Within DFT-HSE06, TiNi₅P (P4/mmm, no. 123) is found to have a volume of the unit cell (Z = 1) of 80.26 Å³.
Within DFT-PBE, ZnMn2FeF8 (Immm) is found to have a volume of the unit cell of 310.1 Å³ and a number of atoms in the cell of 24.
Hf₃ScN (Cmcm, no. 63) was studied in DFT-HSE06, where its volume of the unit cell equals 372.3 Å³ and its number of atoms in the cell equals 20.
Within SCAN+rVV10, In₄GaAlN₆ (P3m1, no. 156) is found to have a volume of the unit cell (12 atoms) of 166.6 Å³.
Within DFT-r2SCAN, SbAsSe3 (P21/c) is found to have a volume of the unit cell (Z = 4) of 596.4 Å³.
Within DFT-r2SCAN, monoclinic Ga₂S₃ is found to have a volume of the unit cell (Z = 4) of 439.5 Å³.
Within DFT-PBEsol, CSi2 (Imm2) is found to have a volume of the unit cell (Z = 4) of 153.8 Å³.
Within r2SCAN+rVV10, Zr₅Sn₃ (P6₃/mcm, no. 193) is found to have a volume of the unit cell (Z = 2) of 361.0 Å³.
Li₂NiCoO₄ (C2/m, no. 12) was studied in r2SCAN+U, where its volume of the unit cell equals 260.5 Å³ and its number of formula units Z equals 4.
Within DFT-r2SCAN, Ca₂CrReO₆ (Fm-3m, no. 225) is found to have a volume of the unit cell of 456.8 Å³ and a number of formula units Z of 4.
Fr₂AsCl₅ (I4mm, no. 107) was studied in PET-MAD-S 1.6 (machine-learned potential), where its volume of the unit cell equals 554.2 Å³ and its number of atoms in the cell equals 16.
BaTiF6 (R-3m) was studied in r2SCAN+U, where its volume of the unit cell (hexagonal axes) equals 343.9 Å³ and its number of atoms in the cell equals 24.
TlPuV₂O₈ (C2/m, no. 12) was studied in r2SCAN+U, where its volume of the unit cell equals 432.5 Å³ and its number of atoms in the cell equals 24.
Within PET-OMAD-S (machine-learned potential), Ga₂Se₃ (I4₁md, no. 109) is found to have a volume of the unit cell (Z = 4) of 551.6 Å³.
ScTaC₂ (P6₃/mmc, no. 194) was studied in DFT-r2SCAN, where its volume of the unit cell equals 93.44 Å³ and its number of atoms in the cell equals 8.
LiNi6O7 (R-3) was studied in DFT-r2SCAN, where its volume of the unit cell (hexagonal axes) equals 370.0 Å³ and its number of formula units Z equals 3.
Within DFT-r2SCAN, BaCu2O3 (Cmmm) is found to have a volume of the unit cell of 179.0 Å³ and a number of formula units Z of 2.
ZrNi₄Sn (F-43m, no. 216) was studied in BEEF-vdW, where its volume of the unit cell (24 atoms) equals 337.6 Å³.
Within SevenNet-l3i5 (machine-learned potential), Ir₂NiO₆ (P4₂/mnm, no. 136) is found to have a volume of the unit cell (18 atoms) of 195.7 Å³.
Au₁₂Zn₆Ge (R-3, no. 148) was studied in DFT-r2SCAN, where its volume of the unit cell (hexagonal axes, Z = 3) equals 942.2 Å³.
Within DFT (LDA), CaAg₃Ga₂ (Cmmm, no. 65) is found to have a volume of the unit cell (12 atoms) of 219.8 Å³.
Within r2SCAN+rVV10, Y2GeTe4 (C2/m) is found to have a volume of the unit cell of 456.1 Å³ and a number of formula units Z of 2.
AgCuAlIn₃ (I2₁2₁2₁, no. 24) was studied in DFT-r2SCAN, where its volume of the unit cell equals 504.5 Å³, its number of atoms in the cell equals 24 and its volume per atom equals 21.02 Å³.
Within DFT-r2SCAN, YTh3N (Pm-3m) is found to have a volume of the unit cell (Z = 1) of 132.2 Å³ and a volume per atom of 26.43 Å³.